crystal; symmetry; method; remark; result
C6H4F8N2O6; No. 2; HSE06+D3(BJ); -; unit cell volume (Z = 1) 296.7 Å³
K2BiPaO6; Pm-3m; r2SCAN; -; "unit cell volume (40 atoms) 622.8 Å³; volume per atom 15.57 Å³"
SbSeCl; No. 36; r²SCAN+D3(BJ)-ATM; -; volume of the unit cell (Z = 4) 339.4 Å³
IrRh2Al3; No. 123; PBEsol; -; "unit cell volume (6 atoms) 79.22 Å³; volume per atom 13.20 Å³"
NaSr4SiS4; No. 50; r2SCAN; -; "conventional cell volume 2148 Å³; number of atoms in the cell 80"
PtPb; P63/mmc; PBEsol; -; "unit cell volume 87.57 Å³; number of formula units Z 2; volume per atom 21.89 Å³"
Tl2UO6; No. 150; r²SCAN+rVV10; -; "cell volume V 389.3 Å³; number of atoms in the cell 27"
HfSnSSe3; No. 8; r²SCAN+rVV10; -; volume of the conventional unit cell (Z = 2) 301.4 Å³
Ag4SnSb; No. 123; r²SCAN+SOC; -; cell volume (Z = 1) 122.1 Å³
NaGaO2 (sodium metagallate); No. 61; r2SCAN; -; volume of the unit cell (Z = 16) 828.2 Å³
Mo2C (molybdenum hemicarbide); No. 162; HSE06; -; "unit cell volume 109.7 Å³; number of atoms in the cell 9"
Cu32OTe24; No. 8; r2SCAN; -; cell volume V (114 atoms) 2324 Å³
NaYIn2I6; R3; r²SCAN+rVV10; -; "unit-cell volume (hexagonal axes) 1241 Å³; number of formula units Z 3"
InPaGe2O8; No. 119; r2SCAN; -; "volume of the unit cell (Z = 2) 305.5 Å³; volume per atom 12.73 Å³"
SrCaTe2; No. 123; PET-OMat-S (machine-learned potential); -; "cell volume 142.0 Å³; number of formula units Z 1; volume per atom 35.51 Å³"
Sr3In3Ge2NbO14; P321; MACE-MPA-0 (machine-learned potential); -; "volume of the conventional unit cell 357.0 Å³; number of atoms in the cell 23"
Cu4In3Sn3; No. 156; PET-OMat-S (machine-learned potential); -; volume of the conventional unit cell (Z = 1) 209.3 Å³
In3AlP2N2; Cmm2; r2SCAN; -; "unit cell volume 299.2 Å³; number of atoms in the cell 16"
Pb2CdUS6; R3; r²SCAN+rVV10; -; unit-cell volume (hexagonal axes, 30 atoms) 759.9 Å³
Nb2W3; No. 139; r²SCAN+rVV10; -; "unit cell volume (Z = 2) 165.1 Å³; volume per atom 16.51 Å³"
ScAl2InN4; No. 8; PBE; -; "volume of the conventional unit cell 168.0 Å³; number of formula units Z 2"
Hf2Ag; No. 139; CHGNet 0.3.0 (machine-learned potential); doubtful: it relaxed to a cell whose proportions differ from the given one's by over 8%; "volume of the unit cell (Z = 2) 123.2 Å³; volume per atom 20.54 Å³"
Al3GaTe4; I-42m; PET-MAD-S 1.6 (machine-learned potential); -; "unit cell volume 446.1 Å³; number of formula units Z 2; volume per atom 27.88 Å³"
CsLi2NbS4; No. 121; r2SCAN; -; "unit cell volume 422.7 Å³; number of atoms in the cell 16"
Be2Zn3S4Te; R3m; PET-OMAD-S (machine-learned potential); -; "unit cell volume (hexagonal axes) 563.2 Å³; number of atoms in the cell 30"
FeIrCl6; No. 162; r²SCAN+U+rVV10; -; "unit-cell volume 188.7 Å³; number of atoms in the cell 8"
Bi2GaO5; No. 15; r2SCAN; -; unit cell volume (Z = 8) 991.4 Å³
Ga3AlP3As; No. 25; r2SCAN; -; unit cell volume (8 atoms) 167.2 Å³
Ag2HgSiSeTe3; No. 8; HSE06; -; "unit-cell volume 484.3 Å³; number of atoms in the cell 16"
Y2SbTe; C2/m; r2SCAN; -; unit cell volume (8 atoms) 236.4 Å³
HgZn2Si3As6; No. 5; r2SCAN; -; "cell volume (48 atoms) 1070 Å³; volume per atom 22.29 Å³"
coesite (SiO2); C2/c; r2SCAN; -; "cell volume V 550.7 Å³; number of atoms in the cell 48"